HSE06 predicts that a magnesium substitutional on manganese in τ-MnAl in P4/mmm, No. 123 (1 out of 16) (remark: doubtful) has a substitution energy E<sub>sub</sub> of 0.39 eV.
HSE06 predicts that a barium substitutional on potassium in KBrF<sub>4</sub> in I4/mcm, No. 140 (1 out of 4) has a substitution energy E<sub>sub</sub> of -2.29 eV.
r²SCAN predicts that a zinc substitutional on indium in InGa<sub>2</sub>AlP<sub>4</sub> in Pm, No. 6 (1 out of 4) has a substitution energy E<sub>sub</sub> of 0.60 eV.
HSE06 gives Sn substituting for In (site 1 of 4) in In4Al3PAs6 in R3m (1 in 12) (remark: doubtful: it includes the strain energy of another functional's geometry) a substitution energy E<sub>sub</sub> of 1.50 eV.
PBEsol predicts that a cobalt substitutional on rhodium in BiRhF<sub>6</sub> in R-3, No. 148 (1 out of 4) has a substitution energy E<sub>sub</sub> of -0.86 eV.
SCAN+rVV10 predicts that a silicon substitutional on bismuth in Na<sub>3</sub>Bi in P-3c1, No. 165 (1 out of 6) (remark: doubtful: it includes the strain energy of another functional's geometry) has a substitution energy E<sub>sub</sub> of 2.41 eV.
PET-OMat-S (machine-learned potential) predicts that W substituting for Cr in VCr4Al in F-43m (1 in 16) has a substitution energy E<sub>sub</sub> of 0.88 eV.
PBEsol gives a ruthenium substitutional on bismuth in Bi<sub>2</sub>Si<sub>3</sub>O<sub>9</sub> in P6<sub>3</sub>/m, No. 176 (1 out of 4) a substitution energy E<sub>sub</sub> of 4.11 eV.
HSE06 predicts that an aluminum substitutional on zinc (site 3 of 3) in Hg<sub>2</sub>Zn<sub>3</sub>S<sub>5</sub> in Cm, No. 8 (1 out of 9) (remark: doubtful: it includes the strain energy of another functional's geometry) has a substitution energy E<sub>sub</sub> of 0.37 eV.
PET-OMat-S (machine-learned potential) gives a lead substitutional on antimony in Hf<sub>3</sub>Zr<sub>3</sub>AuSb<sub>2</sub> in P31m, No. 157 (1 out of 6) a substitution energy E<sub>sub</sub> of 1.27 eV.
HSE06 predicts that an yttrium substitutional on palladium in pyrite-type PdN<sub>2</sub> in Pa-3, No. 205 (1 out of 8) (remark: doubtful: it includes the strain energy of another functional's geometry) has a substitution energy E<sub>sub</sub> of -3.18 eV.
optB86b-vdW gives Pt substituting for Al (6-fold site) in sillimanite (Al2SiO5) in Pnma (1 in 8) (remark: doubtful: it includes the strain energy of another functional's geometry) a substitution energy E<sub>sub</sub> of 8.67 eV.
LDA predicts that a bismuth substitutional on silicon in CaSiN<sub>2</sub> in I-42d, No. 122 (1 out of 16) (remark: doubtful: it includes the strain energy of another functional's geometry) has a substitution energy E<sub>sub</sub> of 7.76 eV.
HSE06 gives a selenium substitutional on tellurium (site 1 of 2) in Cu<sub>2</sub>ZnSiSTe<sub>3</sub> in Cm, No. 8 (1 out of 12) a substitution energy E<sub>sub</sub> of -0.33 eV.
SevenNet-0 (machine-learned potential) gives a platinum substitutional on nickel in Y<sub>12</sub>Ni<sub>6</sub>Sn in Im-3, No. 204 (1 out of 12) a substitution energy E<sub>sub</sub> of -1.62 eV.
PBEsol gives Sn substituting for Al in NiCuZnAl in P4mm (1 in 8) a substitution energy E<sub>sub</sub> of 1.34 eV.
SevenNet-l3i5 (machine-learned potential) gives Pb substituting for In (4-fold site) in MgLa2Zn4In3 in C222 (1 in 9) a substitution energy E<sub>sub</sub> of 0.35 eV.
PBEsol gives Co substituting for Pt (site 4 of 5) in Pt5Cu3 in P1 (1 in 15) a substitution energy E<sub>sub</sub> of 0.30 eV.
r²SCAN predicts that a calcium substitutional on barium (8-fold site) in β-Ba<sub>2</sub>TiO<sub>4</sub> (1 out of 8) has a substitution energy E<sub>sub</sub> of 0.13 eV.
r²SCAN gives a lead substitutional on gallium (2-fold site) in ScNiGa<sub>4</sub> in P2<sub>1</sub>/m, No. 11 (1 out of 16) a substitution energy E<sub>sub</sub> of 1.23 eV.
SevenNet-0 (machine-learned potential) predicts that a palladium substitutional on silicon (site 1 of 2) in SiO<sub>2</sub> in C2/m, No. 12 (1 out of 12) has a substitution energy E<sub>sub</sub> of 10.24 eV.
vdW-DF gives In substituting for Zn in MgHg2Zn2Se5 in I-4m2 (1 in 10) (remark: doubtful: it includes the strain energy of another functional's geometry) a substitution energy E<sub>sub</sub> of 0.50 eV.
r²SCAN gives a silver substitutional on rhodium (next to 8 Ti) in Ti<sub>3</sub>MoRh<sub>2</sub> in P-3m1, No. 164 (1 out of 12) a substitution energy E<sub>sub</sub> of 2.67 eV.
r²SCAN gives Hf substituting for W (site 1 of 2) in W2Ru3Ir3 in P-6m2 (1 in 6) (remark: doubtful) a substitution energy E<sub>sub</sub> of -0.78 eV.